Simulation summary

A vacant O site in monoclinic HfO₂ (site 4e at 0.43 0.17 0.66) was studied in DD-RSH-CAM (remark: further charges may be stable), where its photoluminescence linewidth at 300 K for recombination of a valence-band hole with the defect in charge state +1 equals 0.68 eV. Within r²SCAN with HSE06 band edges, a substitutional Nb impurity at the Zr site in O₈SiZr₃ (I4̄2m, no. 121) (site 4d at 0 0.5 0.25) is found to have a photoluminescence linewidth at 300 K for recombination of a valence-band hole with the defect in charge state 0 of 0.67 eV. Within r²SCAN with HSE06 band edges, a substitutional N impurity at the S site in cubic CdS (F4̄3m, no. 216) is found to have a free-to-bound emission linewidth at 300 K (electron capture in charge state 0) of 0.35 eV. Be vacancy in Be2GeSiAs4 (I-4) (site 2a at 0 0 0) was studied in r²SCAN with HSE06 band edges (remark: further charges may be stable), where its photoluminescence linewidth at 300 K for recombination of a valence-band hole with the defect in charge state -2 equals 0.18 eV. O vacancy in La2Cu2O2TeS (P4mm) was studied in r²SCAN with HSE06 band edges (remark: further charges may be stable), where its photoluminescence linewidth at 300 K for recombination of a valence-band hole with the defect in charge state 0 equals 0.29 eV. Within r²SCAN with HSE06 band edges, interstitial Ge in Zr3GeO8 (I-42m) (remark: further charges may be stable) is found to have a free-to-bound emission linewidth at 300 K (electron capture in charge state +3) of 0.80 eV. Within r²SCAN with HSE06 band edges, Zn on Ga's site in beta-Ga2Se3 (Cc) (site 4a at 0 0.09 0) (remark: further charges may be stable) is found to have a free-to-bound emission linewidth at 300 K (electron capture in charge state 0) of 0.27 eV.